At the r2SCAN meta-GGA level, Lu2RuO6 (Pc) shows a calculated direct band gap of 0.71 eV.

According to r2SCAN meta-GGA, Ru3RhAl4 (I4/mmm) has a L* (CIELAB colour) of 64, an a* of 3, a CIE b* of -8 and a C* value in CIELAB color space of 8.

At the r2SCAN meta-GGA level, Ti4Zn3Al2 (C2/m) shows a Ti 3d partial density of states at the Fermi level per eV per Ti atom of 0.81, a Zn 3d partial density of states at the Fermi level per eV per Zn atom of 0.015 and an Al 3p partial density of states at the Fermi level per eV per Al atom of 0.19.

According to r²SCAN+rVV10, Ba6RhP2Br3 (C2/m) has a per-atom electron population of the occupied Ba(5p) states of 6.0, a DOS-weighted average of E − E_VBM over occupied Ba 5p states of -12.76 eV, a per-atom electron population of the occupied Rh(4d) states of 9.1, a DOS-weighted average of E − E_VBM over occupied Rh 4d states of -0.54 eV, a per-atom electron population of the occupied P(3p) states of 5.0 and a DOS-weighted average of E − E_VBM over occupied P 3p states of -0.41 eV.

At the r2SCAN meta-GGA level, CaIrB (Cmce) shows an electric field gradient V_zz at Ca of -2.58 ×10²¹ V/m², an asymmetry parameter of the electric field gradient at Ca of 0.40, a Ca NQCC (absolute value) of 2.55 MHz, a highest ν_NQR(Ca) of 0.537 MHz, an electric field gradient V_zz at B of -2.04 ×10²¹ V/m² and an asymmetry parameter of the electric field gradient at B of 0.93.

According to rev-vdW-DF2, Hf2Pt2S3Se5 (P3m1) has an atomic volume of 22 Å3/atom.

According to r²SCAN+U, FeSnF4 (C2/c) has an effective mass of electrons of 0.90 m_e.

At the HSE06 hybrid DFT level, Sc2TeSe2 (C2/m) shows a calculated direct band gap of 1.30 eV and a calculated electronic band gap E_g with SOC included of 0.60 eV.

At the r2SCAN meta-GGA level, ScIr2Al (P4/mmm) shows an average net Bader charge per Sc atom of 1.62 e, an average net Bader charge per Ir atom of -1.90 e and an average net Bader charge per Al atom of 2.19 e.

At the r²SCAN+rVV10 level, Bi3Te2Se2 (C2/m) shows an incompressibility of 34 GPa.

At the r²SCAN+rVV10 level, Pm-3m ScRh3(110) with a P4/mmm MnIr(112) overlayer shows a work of separation of 5.56 J/m2, a d_min (film–substrate) of 2.62 Å and a contact potential difference Φ(MnIr) − Φ(ScRh3) of -0.153 eV.

According to r2SCAN meta-GGA, ZnIn2SnN4 (I-4) (shear strain of +6.75% between the [100] and [001] directions) (remark: doubtful: differences from other cells or methods may come from unequal k-meshes, smearings or other settings; without LO-TO splitting) has a highest phonon wavenumber at q = 0 (without LO–TO splitting) of 626 cm-1.

At the revTPSS level, CdI2-type MnI2 (remark: it relaxed far from the starting structure) shows a Mn spin moment of 4.45 Bohr magnetons. Measurements on it find an ordered moment of 4.6 μB (CdI2 type, for Mn, helimagnetic phase).

According to PET-OMat-S (machine-learned potential), Mn2GaGe (I4mm) has a softest optical mode frequency at q = 0 (negative if unstable) of 95.29 cm-1.

According to r²SCAN + spin-orbit coupling, C3H8NNaO6S (P21/c) has a bandgap (r2SCAN, SOC included) of 5.72 eV.

According to r2SCAN meta-GGA, Ca3RhC4 (Immm) has a net magnetization of 0.0 μ_B/atom.

According to HSE06 hybrid DFT, Li2Mg(SeO3)2 (P-3) has a calculated direct band gap of 5.77 eV and a calculated electronic band gap E_g with SOC included of 5.36 eV.

According to r2SCAN meta-GGA, TlRhF4 (C2/c) has a single-crystal elastic constant C46 of -12.1 GPa.

According to r2SCAN meta-GGA, Pt7In3 (C2/m) (external pressure of 5 GPa) has an atomic volume of 16 Å3/atom.

According to r2SCAN meta-GGA, Ba2Pd2Ag (Immm) has an ε_1 at 633 nm of 2.4 and an imaginary part of the dielectric function at 633 nm of 13.

At the r2SCAN meta-GGA level, Cs2Cr2UO9(NO3)2 (P-1) shows an atomic volume of 17 Å3/atom.

According to r²SCAN+rVV10 shifted to the HSE06 gap, Fr2NaGaCl6 (Fm-3m) has a RI (long-wavelength limit) of 1.76, an ε_∞ of 3.10, a refractive index at 589 nm of 1.79, a constringence of 42, a lowest photon energy with direct absorption coefficient α_dir ≥ 1 μm⁻¹ of 4.49 eV and a calculated absorption onset relative to the band gap of 0.26 eV.

At the HSE06 hybrid DFT level, YSeF (Pnma) (remark: doubtful: it includes the strain energy of another functional's geometry) shows a formation energy of -3.1 eV atom⁻¹.

At the r2SCAN meta-GGA level, SnTa3S6 (P63/mcm) shows a DOS at the Fermi level of 0.25 per eV per atom.